Computed values

We ran SevenNet-l3i5 (machine-learned potential) on tetragonal MgMn$_{2}$Pt$_{9}$ [#123] and found that its conventional cell volume (Z = 1) is 184.2 Å³. When tetragonal O$_{6}$Sb$_{2}$Zn [#136] is calculated with r²SCAN, the conventional cell volume is 203.0 Å³ and the number of atoms in the cell is 18. We ran r2SCAN+rVV10 on monoclinic Cd$_{3}$I$_{5}$ [#12] and found that its conventional cell volume is 1195 Å³ and its number of atoms in the cell is 32. We ran SOGGA on orthorhombic CoTi$_{5}$ [#65] and found that its conventional cell volume (Z = 2) is 180.8 Å³. We ran rigid-ion Morse (force field) on rhombohedral ordered ZnSn$_{0.5}$Ge$_{0.5}$O$_{3}$ [#146] and found that its conventional cell volume (hexagonal axes, 30 atoms) is 313.5 Å³ and its volume per atom is 10.45 Å³. When triclinic AgAlSSe [#1] is calculated with r2SCAN+rVV10, the conventional cell volume (Z = 4) is 360.8 Å³. We ran r²SCAN on orthorhombic SnZr [#63] and found that its conventional cell volume (8 atoms) is 184.9 Å³. When trigonal AgAlS$_{2}$ [#156] is calculated with PBEsol, the conventional cell volume is 71.50 Å³, the number of formula units Z is 1 and the volume per atom is 17.88 Å³. When tetragonal Ba$_{5}$Ga [#123] is calculated with HSE06, the conventional cell volume is 334.7 Å³, the number of atoms in the cell is 6 and the volume per atom is 55.79 Å³. We ran r²SCAN on hexagonal C$_{2}$GaMo$_{3}$ [#194] and found that its conventional cell volume (Z = 2) is 149.0 Å³. We ran r2SCAN+rVV10 on trigonal Br$_{6}$LiNaTh [#163] and found that its conventional cell volume (Z = 2) is 555.1 Å³. We ran PBEsol on trigonal C$_{3}$Ta$_{2}$Zr [#164] and found that its conventional cell volume (Z = 1) is 68.76 Å³. When trigonal ordered WS$_{1.5}$Te$_{0.5}$ [#156] is calculated with r2SCAN+D3(BJ), the conventional cell volume (6 atoms) is 117.5 Å³ and the volume per atom is 19.58 Å³. When GeSe2 [Fdd2] is calculated with PET-OMat-S+D3(BJ) (machine-learned potential), the conventional cell volume is 2086 Å³ and the number of atoms in the cell is 72. We ran CHGNet 0.3.0 (machine-learned potential) on tetragonal Li$_{2}$MoNaO$_{4}$ [#113] and found that its conventional cell volume is 162.1 Å³, its number of atoms in the cell is 16 and its volume per atom is 10.13 Å³. We ran r²SCAN on monoclinic AlF$_{6}$Li$_{3}$ [#12] and found that its conventional cell volume (20 atoms) is 198.0 Å³. When BaSrPt2O6 [P-6m2] is calculated with PBEsol, the conventional cell volume (10 atoms) is 144.8 Å³. We ran r2SCAN+rVV10 on tetragonal Sb$_{4}$SeY$_{5}$ [#139] and found that its conventional cell volume (20 atoms) is 568.8 Å³. We ran PET-OMat-S (machine-learned potential) on hexagonal Al$_{3}$C$_{4}$HfNb [#187] and found that its conventional cell volume is 208.8 Å³ and its number of formula units Z is 2. When hexagonal C$_{3}$MoTi$_{2}$ [#194] is calculated with r²SCAN, the conventional cell volume (Z = 2) is 121.2 Å³ and the volume per atom is 10.10 Å³. We ran HSE12s on delafossite CuGaO2 [R-3m] and found that its conventional cell volume (hexagonal axes, 12 atoms) is 129.9 Å³ and its volume per atom is 10.83 Å³. When rhombohedral ordered Ga$_{0.75}$Al$_{0.25}$Sb [#160] is calculated with LDA, the conventional cell volume (hexagonal axes) is 673.6 Å³ and the number of atoms in the cell is 24. We ran LDA on rhombohedral ordered ZnSe$_{0.5}$Te$_{0.5}$ [#160] and found that its conventional cell volume (hexagonal axes, 12 atoms) is 299.7 Å³. When hexagonal Mg$_{3}$Sc [#194] is calculated with vdW-DF-cx, the conventional cell volume is 181.2 Å³, the number of atoms in the cell is 8 and the volume per atom is 22.65 Å³. When tetragonal CoFeGa$_{2}$Ir$_{2}$Zr$_{2}$ [#115] is calculated with HSE06, the conventional cell volume is 119.9 Å³ and the number of atoms in the cell is 8. When ZrO2 [P42/nmc] is calculated with PBE, the conventional cell volume (6 atoms) is 68.66 Å³. When Li3Ge [Fm-3m] is calculated with PBEsol (remark: doubtful), the conventional cell volume (Z = 4) is 238.5 Å³ and the volume per atom is 14.90 Å³. We ran PET-OMAD-S (machine-learned potential) on tetragonal N$_{2}$ScTi [#123] and found that its conventional cell volume is 40.47 Å³ and its number of formula units Z is 1. We ran PBEsol on Hg3Zn3Se5Te [P3m1] and found that its conventional cell volume (12 atoms) is 318.7 Å³. We ran r²SCAN on orthorhombic AsO$_{5}$V [#33] and found that its conventional cell volume is 378.0 Å³ and its number of formula units Z is 4. When monoclinic H$_{3}$Pr [#12] is calculated with r²SCAN, the conventional cell volume (Z = 4) is 165.9 Å³. When tetragonal Be$_{4}$O$_{5}$Zn [#82] is calculated with r2SCAN+U, the conventional cell volume is 153.4 Å³ and the number of formula units Z is 2.